First-principles data

GAM gives CaSO in Imm2, no. 44 (remark: doubtful: the cell and its end members may not have kept one structure) an E_mix (ref. CaO2 and CaS2, both Immm) of -84.37 meV atom⁻¹.